Simulation summary

TaWRu (Amm2)
functional: HSE12
conventional cell volume: 188.6 Å³
number of atoms in the cell: 12

PtIn6Ga2O8 (Fm-3m)
functional: r²SCAN
conventional cell volume (Z = 4): 1009 Å³

Tl2O (thallium(I) oxide) (R-3m)
functional: PET-MAD-S 1.6+D3(BJ) (machine-learned potential)
conventional cell volume (hexagonal axes, 18 atoms): 413.5 Å³

Y4N2STe2 (C2/m)
functional: HSE06
conventional cell volume: 432.8 Å³
number of formula units Z: 2

Na3PO4 (trisodium phosphate) (C2)
functional: r2SCAN+rVV10
conventional cell volume (16 atoms): 204.6 Å³

Ba3SrSn2O8 (Amm2)
functional: PBEsol
conventional cell volume: 444.5 Å³
number of atoms in the cell: 28

La2NTeF (C2/m)
functional: PBEsol
conventional cell volume (Z = 4): 453.4 Å³

Ta2Mo2GeSi7 (Imm2)
functional: r²SCAN
conventional cell volume: 339.8 Å³
number of atoms in the cell: 24

Lu3Sb3TeO12 (P1)
functional: HSE06+D3
conventional cell volume: 256.6 Å³
number of formula units Z: 1

GdIrSi (Pnma)
functional: r²SCAN
conventional cell volume (Z = 4): 217.9 Å³

RhCo2Al4 (R-3m)
functional: SevenNet-l3i5 (machine-learned potential)
conventional cell volume (hexagonal axes): 289.6 Å³
number of atoms in the cell: 21

Sc2S2Se (Immm)
functional: PET-OMat-S+D3(BJ) (machine-learned potential)
conventional cell volume (Z = 2): 218.8 Å³

Mg3ZnGa2 (Cmmm)
functional: r²SCAN
conventional cell volume: 216.6 Å³
number of formula units Z: 2

PtSi2C2Sn (Imm2)
functional: PET-OMat-S (machine-learned potential)
conventional cell volume (Z = 2): 172.6 Å³

La2CdZnBi2O2 (P-4m2)
functional: PBEsol
conventional cell volume: 178.7 Å³
number of formula units Z: 1

InOF (indium oxyfluoride) (P21/c)
functional: PET-OMat-S (machine-learned potential)
remark: doubtful
conventional cell volume (Z = 4): 158.3 Å³
volume per atom: 13.19 Å³

VCr (Pm-3m)
functional: MACE-MPA-0 (machine-learned potential)
conventional cell volume: 24.94 Å³
number of formula units Z: 1

Ho2ZrRu2Si3 (Cmcm)
functional: r²SCAN
conventional cell volume: 581.1 Å³
number of atoms in the cell: 32

KBiO2 (R-3m)
functional: r²SCAN
conventional cell volume (hexagonal axes): 209.0 Å³
number of formula units Z: 3
volume per atom: 17.42 Å³

LaNbO4 (lanthanum niobate) (I41/a)
functional: HSE06
conventional cell volume (Z = 4): 338.4 Å³

NdMg (Pm-3m)
functional: r²SCAN
conventional cell volume (2 atoms): 59.06 Å³

Zn3Ga6Al4Ge3P16 (P-43n)
functional: r2SCAN+rVV10
conventional cell volume (64 atoms): 1283 Å³
volume per atom: 20.05 Å³

LuAuO2 (P63/mmc)
functional: PBE
conventional cell volume (8 atoms): 128.6 Å³

PdP2 (C2/c)
functional: PET-OMAD-S (machine-learned potential)
conventional cell volume: 197.2 Å³
number of formula units Z: 4

MgZrIrIn (F-43m)
functional: PET-OMat-S (machine-learned potential)
conventional cell volume: 291.2 Å³
number of atoms in the cell: 16
volume per atom: 18.20 Å³

In4GaO6(PO4) (P-1)
functional: r²SCAN
conventional cell volume (Z = 2): 409.3 Å³

Ag2PbZrS2Se2 (C2)
functional: LDA
conventional cell volume (16 atoms): 373.6 Å³

TiWB (Cmcm)
functional: r²SCAN
conventional cell volume (Z = 4): 147.1 Å³

Ni5RuAl3Te (P4/nmm)
functional: r²SCAN
conventional cell volume (Z = 2): 284.8 Å³

CsSrSb (P4/nmm)
functional: r2SCAN+rVV10
conventional cell volume (6 atoms): 283.0 Å³

AlB2 (aluminum diboride) (P6/mmm)
functional: PBEsol
conventional cell volume (3 atoms): 25.41 Å³

GeSbTe3 (P21/m)
functional: LDA
conventional cell volume (10 atoms): 282.3 Å³